HSE06+SOC gives the Cd0.5625Mg0.4375S0.5Se0.5/InP interface (substrate: InP(110)) a VBM of Cd0.5625Mg0.4375S0.5Se0.5 relative to InP of -1.024 eV, a theoretical energy gap of Cd0.5625Mg0.4375S0.5Se0.5 of 2.530 eV and a theoretical energy gap of InP of 1.384 eV. HSE06 hybrid DFT gives the (01-12) surface of Ca2YSbO6 (R-3) (ending in O over O and YSb, from the bulk band edges) a surface EA of 0.93 eV. r2SCAN meta-GGA gives NaLa2AlS5 (#36) an E_hull of 32 meV per atom, a cohesive energy of 5.04 eV/atom and a density ρ of 3.99 g cm⁻³. r2SCAN+U gives Ga4Cr2O9 (#165) a shear elastic modulus of 112 GPa, a modulus of elasticity of 290 GPa, a negative ratio of transverse to axial strain of 0.29, a density ρ of 6.02 g cm⁻³, a bulk modulus (K) of 234 GPa and a universal anisotropy factor AU of 0.07.